DFT results

Sc3Ru2Pd (P4/mmm, #123) was studied in r2SCAN, where its ħω_max equals 40 meV.
Within rMS-RPBEl, the neutral v_Ga defect (site 3 of 3) in Mg6Ga5Al (Immm, #71) (36-atom cell, chemical potentials of the pure elements) (remark: doubtful: it includes the strain energy of another functional's geometry) is found to have a ΔEf of 1.14 eV.
Ba2SrMgTe2S3 (P21/m) was studied in HSE06, where its calculated smallest valence-to-conduction band separation at the same k-point equals 1.11 eV.
Within r2SCAN, K2GeBr6 (I4/m, #87) is found to have an average electron effective mass of 0.49 m₀.
Within HSE06, La on Mo's site in 2H-MoS2 (P63/mmc) (remark: further charges may be stable) is found to have an E_ZPL (electron capture, initial charge 0) of 1.08 eV, a Franck-Condon shift dFC for capture of an electron by a center of charge 0 of 0.02 eV, a PL peak position for radiative electron capture by the 0 charge state of 1.06 eV and a PL FWHM (300 K, electron capture, initial charge 0) of 0.08 eV.
Ti3ZnC2 (P63/mmc) was studied in r2SCAN, where its bulk resistivity times mean free path along the axis where the product is largest equals 55.9 ×10⁻¹⁶ Ω m².
BaCaSbF (P4/nmm, #129) was studied in PBEsol, where its calculated band gap Eg equals 1.06 eV.
Within r2SCAN, Nb3Si (I-4, #82) is found to have a net magnetic moment μ of 0.00 μB/atom.
Pb5Se4Te (R-3m) (-1% biaxial strain in the (0001) plane) was studied in PBEsol, where its minimum optical phonon frequency ω_min at the Γ point (imaginary modes negative) equals 33.05 cm^-1.
Sr2CaPd4Ge3 (P-4m2, #115) was studied in r2SCAN, where its V/N equals 21.1 Å³/atom.
ThNbC2 (Pnma, #62) was studied in r2SCAN, where its 450 nm reflectance equals 44 %, its 550 nm reflectance equals 44 %, its 633 nm reflectance equals 44 % and its 650 nm reflectance equals 43 %.
BaZrO3/BaHf0.5Ti0.5O3 on BaZrO3(001) was studied in a dielectric-dependent hybrid+SOC, where its barrier height for holes going from BaZrO3 to BaHf0.5Ti0.5O3 equals -0.364 eV, its calculated band gap Eg of BaZrO3 equals 5.163 eV and its calculated band gap Eg of BaHf0.5Ti0.5O3 equals 3.993 eV.
Ag(HF2)F3 (P-1) was studied in r2SCAN+rVV10 shifted to the HSE06 gap, where its clamped-ion dielectric permittivity ε(∞) equals 11.4, its long-wavelength birefringence equals 3.280, its birefringence at 589 nm equals 0.529, its lowest photon energy with direct absorption coefficient α_dir ≥ 1 μm⁻¹ equals 1.80 eV and its calculated absorption threshold measured from the band-gap energy equals 0.05 eV.
Within r2SCAN, K2Sc2P2O (I4/mmm, #139) is found to have an average electron effective mass of 0.36 m₀.
CaMg2As2 (P-3m1) (at 600 K) was studied in r2SCAN, where its κL along a in a single 100 nm grain equals 2.8 W/mK, its b-axis κph within one 100 nm crystallite equals 2.8 W/mK and its lattice thermal conductivity along the c axis within a single 100 nm grain equals 2.2 W/mK.
SrSCl (C2/m, #12) was studied in r2SCAN+U, where its ΔEf equals -2.13 eV/atom.
Within r2SCAN+U and HSE06, PbNi(SeO3)2 (Cmc21) (remark: signs depend on the cell's orientation) is found to have a piezoelectric constant e15 of 1.68 C/m2, a piezoelectric constant e24 of 0.62 C/m2, a piezoelectric constant e31 of 0.15 C/m2, a piezoelectric constant e32 of 0.26 C/m2 and a piezoelectric constant e33 of 0.14 C/m2.
Within r2SCAN, V3Cr3Ga2 (R32, #155) is found to have a B0 of 112 GPa.
Within HISS, RuCo5 (Cmmm, #65) (remark: doubtful: the cell isn't fully relaxed) is found to have a net magnetic moment μ of 2.00 μB/atom.
amorphous GeSbTeSe (atomic ratio Ge:Sb:Te:Se = 32:30:19:19) was studied in r2SCAN+rVV10 (remark: a learned potential made the glass), where its material density equals 5.489 g/cm^3, its elastic modulus equals 30.481 GPa, its average number of nearest neighbors per atom equals 3.037, its average bond length equals 2.674 Å and its formation energy per atom equals 0.014 eV/atom.
Within r2SCAN+rVV10, SrYAgTe2S (Cmcm) is found to have an elastic stiffness constant C11 of 89.9 GPa, an elastic stiffness constant C12 of 30.8 GPa, an elastic stiffness constant C13 of 29.2 GPa, an elastic stiffness constant C22 of 79.3 GPa, an elastic stiffness constant C23 of 30.2 GPa and an elastic stiffness constant C33 of 96.6 GPa.
Ca3HfTiO7 (I4mm, #107) (at a pressure of 16 GPa) was studied in LAK, where its mh* (harmonic average over directions) equals 1.329 m₀.
CuZn2(PO4)2 (P-1) was studied in r2SCAN, where its energy separation to the next valence band of the same spin equals 0.29 eV.
Tl2PtNp3O12 (R-3m, #166) was studied in HSE06, where its calculated smallest valence-to-conduction band separation at the same k-point equals 2.57 eV.
Within r2SCAN, Ag2GeS3 (Cc) is found to have a density-of-states mass of conduction electrons of 0.17 m₀, a CB effective density of states at 300 K of 1.8e+18 cm⁻³, a CB1–CB2 separation of 1.10 eV, a hole mass of 1.4 m₀, an effective hole mass for density of states calculations of 2.2 m₀ and a valence band effective density of states Nv at 300 K of 8.4e+19 cm⁻³.
GdCuO2 (R-3m, #166) (for T = 600 K) was studied in r2SCAN, where its phononic part of the thermal conductivity for heat flow along the crystallographic a axis equals 7.1 W/mK, its b-direction phonon thermal conductivity kph equals 7.1 W/mK and its lattice thermal conductivity along the c axis equals 7.9 W/mK.
Within r2SCAN, WH (P63/mmc, #194) is found to have a shear modulus μ of 172 GPa, a Young's modulus E of 437 GPa, a Poisson ratio (ν) of 0.27, a D_calc of 17.5 g/cm^3, a bulk modulus of 316 GPa and a universal elastic anisotropy (AU) of 0.18.
La3Ni2 (I4/mmm, #139) was studied in r2SCAN, where its ΔEf equals -0.16 eV/atom.
Mn3TeO8 (P1, #1) was studied in r2SCAN+U, where its net magnetic moment μ equals 0.00 μB/atom.
The F_Te defect in hexagonal GaTe (P63/mmc, #194) was studied in r2SCAN+rVV10 with HSE06 band edges, where its E_ZPL (electron capture, initial charge 0) equals 0.72 eV and its Franck-Condon shift dFC for capture of an electron by a center of charge 0 equals 0.75 eV.
WMo2Te6 (P3m1, #156) was studied in r2SCAN and r2SCAN+rVV10 (remark: signs depend on the cell's orientation), where its Pockels coefficient r33 equals 0.36 pm/V, its Pockels coefficient r22 equals 0.11 pm/V, its Pockels coefficient r51 equals -0.03 pm/V and its Pockels coefficient r13 equals -0.02 pm/V.
Within r2SCAN+rVV10, BaSn2I6 (R-3m, #166) is found to have a ΔE_hull of 62 meV atom⁻¹, an E_coh of 2.97 eV/atom, a D_calc of 4.77 g/cm^3 and a formation energy per atom including spin-orbit coupling of -0.966 eV/atom.